Computed values

With r2SCAN+U, we obtain for WMoO6 (P-1) a ρ_calc of 5.86 g/cc and an energy relative to the most stable decomposition products of 6 meV atom⁻¹.

Calculations on Nb5Rh6Sb6 (Cm) with r²SCAN yield a ρ_calc of 8.64 g/cc, an energy relative to the most stable decomposition products of 20 meV atom⁻¹, an atomisation energy per atom of 5.32 eV per atom and an electronic density of states at the Fermi level N(EF) of 0.45 per eV per atom.

With r²SCAN, we obtain for InTa3N6 (Ia-3) a ρ_calc of 10.21 g/cc, an energy relative to the most stable decomposition products of 75 meV atom⁻¹ and an atomisation energy per atom of 6.46 eV per atom.

With r2SCAN+U, we obtain for CrWO4 (Cmmm) a ρ_calc of 7.77 g/cc.

With r²SCAN, we obtain for YIr2O6 (P-31m) a ρ_calc of 8.43 g/cc, an energy relative to the most stable decomposition products of 70 meV atom⁻¹ and an atomisation energy per atom of 5.59 eV per atom.

With r²SCAN, we obtain for NbFeSn (F-43m) a ρ_calc of 8.08 g/cc, an energy relative to the most stable decomposition products of 85 meV atom⁻¹, an atomisation energy per atom of 4.79 eV per atom and an electronic density of states at the Fermi level N(EF) of 0.35 per eV per atom.

With r2SCAN+rVV10, we obtain for molybdenum tetrasulfide (I4/mcm) a ρ_calc of 3.48 g/cc, an energy relative to the most stable decomposition products of 352 meV atom⁻¹ and an atomisation energy per atom of 3.88 eV per atom.

With r2SCAN+rVV10, we obtain for Bi2Sn3Te6 (R-3m) a ρ_calc of 7.00 g/cc, an energy relative to the most stable decomposition products of 3 meV atom⁻¹ and an atomisation energy per atom of 3.05 eV per atom.

With r2SCAN+rVV10, we obtain for amorphous GaGeSe (atomic ratio Ga:Ge:Se = 26:25:49) (remark: a learned potential made the glass) a density d of 4.87 g/cc.

Calculations on CaAu2SiTe4 (I222) with r2SCAN+rVV10 yield a ρ_calc of 6.60 g/cc.

With r²SCAN, we obtain for Zn2Mn2S3Te (Pm) a ρ_calc of 4.444 g/cc, a ⟨dNN⟩ of 2.379 Å, a length of lattice vector a of 5.950 Å, a lattice parameter b of 3.766 Å, a cell length c of 7.746 Å and a ∠(a, c) of the conventional cell of 91.41 degrees.

With r²SCAN, we obtain for SrVOF5 (Pbcm) (remark: elastically unstable) a ρ_calc of 3.85 g/cc.

Calculations on Cr6CN (P-1) with r²SCAN yield a ρ_calc of 6.23 g/cc.

With r2SCAN+rVV10, we obtain for amorphous Sn31Ge28In22Ga19 oxide (remark: a learned potential made the glass) a density d of 5.77 g/cc.

With r2SCAN+rVV10, we obtain for amorphous La23.7Al19.4O41.6N15.4 (remark: a learned potential made the glass) a volumetric mass density of 5.146 g/cc, a Young's modulus of elasticity of 93.076 GPa, a mean cationic coordination number ⟨CN⟩ of 5.268, an average bond length d_avg of 2.263 Å and a formation energy per atom (E_form) of -2.905 eV per atom.

Calculations on In3GeO6 (Cmc21) with r²SCAN yield a ρ_calc of 6.58 g/cc, an energy relative to the most stable decomposition products of 131 meV atom⁻¹, an atomisation energy per atom of 4.48 eV per atom and an electronic density of states at the Fermi level N(EF) of 0.10 per eV per atom.

With r²SCAN, we obtain for CuTaGe (I4/mmm) a ρ_calc of 12.03 g/cc, a ⟨dNN⟩ of 2.513 Å, a length of lattice vector a of 3.611 Å, a cell length c of 13.43 Å and a ⟨d⟩ from the Ta site to its 9 NNs of 2.817 Å.

With r2SCAN+rVV10, we obtain for hexagonal nickel selenide a ρ_calc of 7.19 g/cc, an energy relative to the most stable decomposition products of -17 meV atom⁻¹ and an atomisation energy per atom of 4.17 eV per atom. In experiments on it, the density is 7.2 g/cm³ (hexagonal, 298 K). In experiments on NiSe (phase not stated), the cohesive energy is 728 kJ/mol (heats of formation).

With r2SCAN+rVV10, we obtain for amorphous Hf40Zr26Al18Ta16 oxide (remark: a learned potential made the glass) a volumetric mass density of 7.473 g/cc, a Young's modulus of elasticity of 144.949 GPa, a mean cationic coordination number ⟨CN⟩ of 6.193, an average bond length d_avg of 2.063 Å and a formation energy per atom (E_form) of -3.498 eV per atom.

With r²SCAN, we obtain for BaZn2O3 (Immm) a ρ_calc of 6.59 g/cc, an energy relative to the most stable decomposition products of 23 meV atom⁻¹ and an atomisation energy per atom of 4.28 eV per atom.

With HSE, we obtain for TmRuPO (P4/nmm) a ρ_calc of 8.79 g/cc and an energy relative to the most stable decomposition products of 19 meV atom⁻¹.

Calculations on YMgIn2 (I-42m) with r²SCAN yield a ρ_calc of 5.68 g/cc, an energy relative to the most stable decomposition products of 114 meV atom⁻¹, an atomisation energy per atom of 3.06 eV per atom and an electronic density of states at the Fermi level N(EF) of 0.70 per eV per atom.

With r²SCAN, we obtain for Y5CuIn4 (P4/mmm) a ρ_calc of 6.344 g/cc, a ⟨dNN⟩ of 3.193 Å, a length of lattice vector a of 3.535 Å, a cell length c of 20.26 Å and a ⟨d⟩ from the Cu site to its 8 NNs of 3.011 Å.

Calculations on MgHgSn2As4 (I-4) with r2SCAN+rVV10 yield a ρ_calc of 5.71 g/cc, an energy relative to the most stable decomposition products of 13 meV atom⁻¹ and an atomisation energy per atom of 2.93 eV per atom.